{"compound": "Ge1 Ni3 Y4", "space_group": "#6", "method": "r2SCAN with spin-orbit coupling", "average spin splitting at the Fermi level (r2SCAN) [meV]": 13}